{"formula": "Ir₁₂P₇Sc₂", "sg": "P-6", "xc": "r²SCAN", "colour CIELAB (L*)": 74, "colour CIELAB (a*)": 0.00, "colour CIELAB (b*)": -2, "colour CIELAB (C*)": 2}
{"formula": "Hf₄MnPd", "sg": "P4/mmm", "xc": "r²SCAN", "colour CIELAB (L*)": 79, "colour CIELAB (a*)": -1, "colour CIELAB (b*)": 7, "colour CIELAB (C*)": 7}
{"formula": "CaYCu2Ge2", "sg": "P-3m1", "xc": "r²SCAN", "colour CIELAB (L*)": 80, "colour CIELAB (a*)": -4, "colour CIELAB (b*)": 19, "colour CIELAB (C*)": 19}
{"formula": "Ba₂Rh₃", "sg": "P-3m1", "xc": "r2SCAN+rVV10", "colour CIELAB (L*)": 79, "colour CIELAB (a*)": -2, "colour CIELAB (b*)": 1, "colour CIELAB (C*)": 2}
{"formula": "As₂La₂NiPd", "sg": "P-6m2", "xc": "r²SCAN", "colour CIELAB (L*)": 73, "colour CIELAB (a*)": -1, "colour CIELAB (b*)": 9, "colour CIELAB (C*)": 9}
{"formula": "Y2Cu4GaSi3", "sg": "P-4m2", "xc": "r²SCAN", "colour CIELAB (L*)": 76, "colour CIELAB (a*)": -3, "colour CIELAB (b*)": -1, "colour CIELAB (C*)": 3}
{"formula": "Pd₇SbTe₂", "sg": "I4/mmm", "xc": "r²SCAN", "colour CIELAB (L*)": 73, "colour CIELAB (a*)": 6, "colour CIELAB (b*)": 12, "colour CIELAB (C*)": 13}
{"formula": "AuSiY", "sg": "Immm", "xc": "r²SCAN", "colour CIELAB (L*)": 76, "colour CIELAB (a*)": 4, "colour CIELAB (b*)": 12, "colour CIELAB (C*)": 13}